Simulation summary

Compound & Symmetry & Method & Result \\
\hline
Na2CeYS4 & P2/m & r2SCAN meta-GGA & VB effective density of states at room temperature 1.3e+21 cm⁻³; energy offset ΔE to the next same-spin valence band 2.02 eV; energy distance to the opposite-spin VBM 2.07 eV \\
BiO₆SbV & C2/c, no. 15 & r²SCAN+U & VB effective density of states at room temperature 2.5e+19 cm⁻³; energy offset ΔE to the next same-spin valence band 0.25 eV; energy distance to the opposite-spin VBM 0.75 eV \\
CsVCl14 & C2 & r²SCAN+rVV10 & VB effective density of states at room temperature 9.4e+20 cm⁻³; energy offset ΔE to the next same-spin valence band 0.06 eV \\
BaO₆PuTi & P3̄1c, no. 163 & r2SCAN meta-GGA & VB effective density of states at room temperature 9.5e+19 cm⁻³; energy offset ΔE to the next same-spin valence band 0.00 eV; energy distance to the opposite-spin VBM 1.18 eV \\
CsMn₅S₈ & P1, no. 1 & r2SCAN meta-GGA & VB effective density of states at room temperature 9.5e+19 cm⁻³; energy offset ΔE to the next same-spin valence band 0.06 eV; energy distance to the opposite-spin VBM 0.17 eV \\
N₂NiO₆ & R3̄, no. 148 & r²SCAN+U & VB effective density of states at room temperature 9.7e+19 cm⁻³; energy offset ΔE to the next same-spin valence band 0.01 eV; energy distance to the opposite-spin VBM 0.62 eV \\
Na₃PuS₄ & P2/c, no. 13 & r2SCAN meta-GGA & VB effective density of states at room temperature 1.4e+20 cm⁻³; energy offset ΔE to the next same-spin valence band 0.01 eV; energy distance to the opposite-spin VBM 0.28 eV \\
Tl2UPu2Se6 & C2/m & r²SCAN+rVV10 & VB effective density of states at room temperature 5.2e+19 cm⁻³; energy offset ΔE to the next same-spin valence band 0.24 eV; energy distance to the opposite-spin VBM 0.91 eV \\
CoNiO₆Te₂ & C2, no. 5 & r²SCAN+U & VB effective density of states at room temperature 5e+19 cm⁻³; energy offset ΔE to the next same-spin valence band 0.19 eV; energy distance to the opposite-spin VBM 0.43 eV \\
B₂BaO₆Pu & R3̄, no. 148 & r2SCAN meta-GGA & VB effective density of states at room temperature 4.4e+20 cm⁻³; energy offset ΔE to the next same-spin valence band 0.18 eV; energy distance to the opposite-spin VBM 1.16 eV \\
Fe₄O₈Sr & P1̄, no. 2 & r²SCAN+U & VB effective density of states at room temperature 1.3e+20 cm⁻³; energy offset ΔE to the next same-spin valence band 0.55 eV; energy distance to the opposite-spin VBM 0.50 eV \\
C14H20CoN18S2 & P-1 & r²SCAN+rVV10 & VB effective density of states at room temperature 8e+20 cm⁻³; energy offset ΔE to the next same-spin valence band 0.15 eV; energy distance to the opposite-spin VBM 0.45 eV \\